DFT results

Q: What does DFT-LDA give for a sheet of GaAlSeS (two layers, parallel, Se over Se)?
A: The bilayer E_bind per unit area is 0.145 J/m2.